Q: What does r2SCAN give for Pa₂ScB₆C₃ (P6/mmm, #191)?
A: The quadrupole coupling size (B) is 0.995 MHz, the highest NQR line (B) is 0.519 MHz, the field gradient Vzz (C) is -1.82 ×10²¹ V/m² and the field gradient's asymmetry (C) is 0.62.

Q: What does r2SCAN+rVV10 give for sulvanite-type Cu₃VTe₄?
A: The net magnetic moment is 0.00 μB/atom.

Q: What does r2SCAN give for Rb₅NbO₄F₂ (Amm2, #38)?
A: The energy above hull is 18 meV/atom, the cohesive energy is 4.45 eV/atom and the density is 3.79 g/cm³.

Task: estimate the HSE06+BSE result for Na₂TlNbO₄ (I4̄2m, #121) (+2% biaxial strain parallel to (110)).
Answer: binding energy of the lowest direct exciton 0.670 eV, energy of the lowest bright exciton 4.005 eV and refractive index at 589 nm with excitons 2.166